Computed values

SrLaMg2 in P4/mmm was studied in r2SCAN, where its V_zz at the La nucleus equals 6.34 ×10²¹ V/m², its η of the EFG at La equals 0.00, its magnitude of C_Q(La) equals 31.6 MHz and its highest nuclear quadrupole resonance frequency of lanthanum equals 6.76 MHz. Within r2SCAN+rVV10, Ni3K2Te4 in #69 is found to have a V_zz at the K nucleus of 1.29 ×10²¹ V/m², a η of the EFG at K of 0.15, a magnitude of C_Q(K) of 1.89 MHz, a highest nuclear quadrupole resonance frequency of potassium of 0.946 MHz, a V_zz at the Te nucleus of -4.53 ×10²¹ V/m² and a η of the EFG at Te of 0.18. Within r2SCAN, Ac2BaH8 in #71 is found to have a V_zz at the Ba nucleus of 2.81 ×10²¹ V/m², a η of the EFG at Ba of 0.78, a magnitude of C_Q(Ba) of 16.0 MHz, a highest nuclear quadrupole resonance frequency of barium of 8.78 MHz, a V_zz at the Ac nucleus of -9.65 ×10²¹ V/m² and a η of the EFG at Ac of 0.14. Within r2SCAN, Co2La2SiC in #71 is found to have a V_zz at the La nucleus of 13.6 ×10²¹ V/m², a η of the EFG at La of 0.81, a magnitude of C_Q(La) of 67.7 MHz, a highest nuclear quadrupole resonance frequency of lanthanum of 13.5 MHz, a V_zz at the Co nucleus of -4.01 ×10²¹ V/m² and a η of the EFG at Co of 0.73. CaHfS3O12 in #161 was studied in r2SCAN, where its V_zz at the Ca nucleus equals 1.60 ×10²¹ V/m², its η of the EFG at Ca equals 0.00, its magnitude of C_Q(Ca) equals 1.58 MHz, its highest nuclear quadrupole resonance frequency of calcium equals 0.338 MHz, its V_zz at the Hf nucleus equals -3.12 ×10²¹ V/m² and its η of the EFG at Hf equals 0.00. Sn2Co2Th in #129 was studied in r2SCAN, where its V_zz at the Th nucleus equals 10.4 ×10²¹ V/m², its η of the EFG at Th equals 0.21, its magnitude of C_Q(Th) equals 779 MHz and its highest nuclear quadrupole resonance frequency of thorium equals 232 MHz. Ga4Co2Y3 in #12 was studied in r2SCAN, where its V_zz at the Co nucleus equals 4.22 ×10²¹ V/m², its η of the EFG at Co equals 0.72, its magnitude of C_Q(Co) equals 42.9 MHz and its highest nuclear quadrupole resonance frequency of cobalt equals 8.69 MHz. Zr3Co2Rh in P4/mmm was studied in r2SCAN, where its V_zz at the Co nucleus equals 0.50 ×10²¹ V/m², its η of the EFG at Co equals 0.00, its magnitude of C_Q(Co) equals 5.12 MHz, its highest nuclear quadrupole resonance frequency of cobalt equals 1.10 MHz, its V_zz at the Rh nucleus equals -3.81 ×10²¹ V/m² and its η of the EFG at Rh equals 0.00. LiBa2Cu3O6 in Fmmm was studied in r2SCAN, where its V_zz at the Li nucleus equals -0.08 ×10²¹ V/m², its η of the EFG at Li equals 0.43, its magnitude of C_Q(Li) equals 0.077 MHz and its highest nuclear quadrupole resonance frequency of lithium equals 0.040 MHz. LaPd6Zn in P4/mmm was studied in r2SCAN, where its V_zz at the La nucleus equals -1.77 ×10²¹ V/m², its η of the EFG at La equals 0.00, its magnitude of C_Q(La) equals 8.81 MHz, its highest nuclear quadrupole resonance frequency of lanthanum equals 1.89 MHz, its V_zz at the Zn nucleus equals -0.70 ×10²¹ V/m² and its η of the EFG at Zn equals 0.00. Within r2SCAN+rVV10, LuKPo2 in #194 is found to have a V_zz at the K nucleus of -1.15 ×10²¹ V/m², a η of the EFG at K of 0.00, a magnitude of C_Q(K) of 1.68 MHz, a highest nuclear quadrupole resonance frequency of potassium of 0.839 MHz, a V_zz at the Lu nucleus of -0.82 ×10²¹ V/m² and a η of the EFG at Lu of 0.00. Ag2SrF6 in #63 was studied in r2SCAN, where its V_zz at the Ag nucleus equals -13.8 ×10²¹ V/m², its η of the EFG at Ag equals 0.21, its V_zz at the Sr nucleus equals -4.50 ×10²¹ V/m², its η of the EFG at Sr equals 0.66, its magnitude of C_Q(Sr) equals 33.2 MHz and its highest nuclear quadrupole resonance frequency of strontium equals 5.33 MHz. Within r2SCAN, U6Co12Ge4C in Im-3m is found to have a V_zz at the Co nucleus of -3.65 ×10²¹ V/m², a η of the EFG at Co of 0.84, a magnitude of C_Q(Co) of 37.0 MHz, a highest nuclear quadrupole resonance frequency of cobalt of 7.34 MHz, a V_zz at the Ge nucleus of -1.40 ×10²¹ V/m² and a η of the EFG at Ge of 0.00. Ce2H2IBr3 in #156 was studied in r2SCAN+rVV10, where its V_zz at the I nucleus equals 7.85 ×10²¹ V/m², its η of the EFG at I equals 0.07, its magnitude of C_Q(I) equals 131 MHz and its highest nuclear quadrupole resonance frequency of iodine equals 39.1 MHz. Zr2Au4Zn3 in C2/m was studied in r2SCAN, where its V_zz at the Zr nucleus equals 4.09 ×10²¹ V/m², its η of the EFG at Zr equals 0.73, its magnitude of C_Q(Zr) equals 17.4 MHz and its highest nuclear quadrupole resonance frequency of zirconium equals 4.81 MHz. SnIBr in #156 was studied in r2SCAN+rVV10, where its V_zz at the Br nucleus equals -2.54 ×10²¹ V/m², its η of the EFG at Br equals 0.00, its magnitude of C_Q(Br) equals 18.9 MHz and its highest nuclear quadrupole resonance frequency of bromine equals 9.47 MHz. Y2Pd2Sn in Cmmm was studied in r2SCAN, where its V_zz at the Y nucleus equals 1.36 ×10²¹ V/m², its η of the EFG at Y equals 0.94, its V_zz at the Pd nucleus equals 13.7 ×10²¹ V/m², its η of the EFG at Pd equals 0.77, its magnitude of C_Q(Pd) equals 218 MHz and its highest nuclear quadrupole resonance frequency of palladium equals 59.9 MHz. Within r2SCAN+rVV10, C14H12CoF2O6 in #14 is found to have a V_zz at the Co nucleus of 10.5 ×10²¹ V/m², a η of the EFG at Co of 0.72, a magnitude of C_Q(Co) of 107 MHz, a highest nuclear quadrupole resonance frequency of cobalt of 21.6 MHz, a V_zz at the F nucleus of 27.0 ×10²¹ V/m² and a η of the EFG at F of 0.20. Within r2SCAN, RuMnTaTi in #99 is found to have a V_zz at the Ru nucleus of -0.56 ×10²¹ V/m², a η of the EFG at Ru of 0.00, a magnitude of C_Q(Ru) of 6.19 MHz and a highest nuclear quadrupole resonance frequency of ruthenium of 1.86 MHz. Within r2SCAN, Fe5CoGa2 in Pbam is found to have a V_zz at the Co nucleus of -2.31 ×10²¹ V/m², a η of the EFG at Co of 0.42, a magnitude of C_Q(Co) of 23.4 MHz, a highest nuclear quadrupole resonance frequency of cobalt of 4.93 MHz, a V_zz at the Ga nucleus of -0.52 ×10²¹ V/m² and a η of the EFG at Ga of 0.02. Within r2SCAN, InBaF5 in #19 is found to have a V_zz at the Ba nucleus of 3.37 ×10²¹ V/m², a η of the EFG at Ba of 0.48, a magnitude of C_Q(Ba) of 19.2 MHz, a highest nuclear quadrupole resonance frequency of barium of 9.98 MHz, a V_zz at the In nucleus of -8.12 ×10²¹ V/m² and a η of the EFG at In of 0.86. GaFeMgO4 in #74 was studied in r2SCAN+U, where its V_zz at the Ga nucleus equals -1.55 ×10²¹ V/m², its η of the EFG at Ga equals 0.50, its magnitude of C_Q(Ga) equals 6.42 MHz and its highest nuclear quadrupole resonance frequency of gallium equals 3.34 MHz. GaZn2SrSi in #107 was studied in r2SCAN, where its V_zz at the Si nucleus equals 0.87 ×10²¹ V/m² and its η of the EFG at Si equals 0.00. Within r2SCAN, Sn2Ga2Mg5 in #64 is found to have a V_zz at the Ga nucleus of -2.21 ×10²¹ V/m², a η of the EFG at Ga of 0.64, a magnitude of C_Q(Ga) of 9.12 MHz, a highest nuclear quadrupole resonance frequency of gallium of 4.86 MHz, a V_zz at the Sn nucleus of -16.9 ×10²¹ V/m² and a η of the EFG at Sn of 0.38.